First-principles data

## HfVSi (F-43m)
PET-OMat-S (machine-learned potential) results
volume of the conventional unit cell: 228.4 Å³
number of formula units Z: 4

## ZrNbSnS₆ (P3m1)
rev-vdW-DF2 results
volume of the conventional unit cell (9 atoms): 192.6 Å³

## LiBaMgGaSiN₄ (I4₁/a)
r2SCAN+rVV10 results
volume of the conventional unit cell (144 atoms): 1774 Å³

## CaPt₁₇S₃₆ (P2/m)
HSE06+D3 results
volume of the conventional unit cell: 993.1 Å³
number of formula units Z: 1